Simulation summary

[r2SCAN] V12O29 (C2/m): saturation magnetic polarisation J_s = 0.047 T, degree of spin polarisation at the Fermi energy = 93 %
[r2SCAN] MnMg8 (I4/mmm, no. 139): saturation magnetic polarisation J_s = 0.25 T, degree of spin polarisation at the Fermi energy = -12 %